First-principles data

When the Cd_{In} defect in ordered YSc1.5In0.5N3 in P4mm (sublattice concentration 1/4) is calculated with PET-OMat-S+D3(BJ) (machine-learned potential), the substitution energy E_sub is 0.97 eV.
We ran PBEsol on the Cu_{Ni} defect in NiTb2As2 in P6_3/mmc (sublattice concentration 1/6) and found that its substitution energy E_sub is 0.35 eV.
When As substituting for Si (9-fold site) in Y3Pt2Si3 in Cmcm (1 in 18) is calculated with SOGGA11 (remark: doubtful: it includes the strain energy of another functional's geometry), the substitution energy E_sub is -0.87 eV.
We ran HSE06 on the S_{P} defect in ordered In0.25Ga0.75P0.25As0.75 in P3m1 (sublattice concentration 1/4) and found that its substitution energy E_sub is 0.51 eV.
When the Mn_{Cr} defect in CrHf2N3 in P-3m1 (sublattice concentration 1/8) is calculated with PET-OMat-S (machine-learned potential), the substitution energy E_sub is 0.40 eV.
When the O_{C} defect in Nb4TiC4 in I4/m (sublattice concentration 1/16) is calculated with WC (remark: doubtful: it includes the strain energy of another functional's geometry), the substitution energy E_sub is -2.42 eV.
When the O_{Br} defect in vacancy-ordered double perovskite Cs2TeBr6 (sublattice concentration 1/24) is calculated with r²SCAN, the substitution energy E_sub is 0.98 eV.
We ran PET-OMat-S (machine-learned potential) on the Cl_{S} defect in Y4SeS2 in R-3m (sublattice concentration 1/8) and found that its substitution energy E_sub is 1.39 eV.
We ran PBEsol on Ge substituting for Si (9-fold site) in MgRh6Si4 in P-6m2 (1 in 12) and found that its substitution energy E_sub is 1.01 eV.
We ran r²SCAN on As substituting for Ge (next to 2 Ge, 3 Si and 5 W) in W4MoGe5Si5 in P1 (1 in 10) and found that its substitution energy E_sub is 0.40 eV.
When the Cd_{As} defect in luzonite Cu3AsS4 (sublattice concentration 1/4) is calculated with optB88-vdW (remark: doubtful: it includes the strain energy of another functional's geometry), the substitution energy E_sub is -0.76 eV.
We ran vdW-DF2 on N substituting for O (next to 2 Ge and 1 Ti) in TiGeO4 in Pmc21 (1 in 16) (remark: doubtful: it includes the strain energy of another functional's geometry) and found that its substitution energy E_sub is 4.85 eV.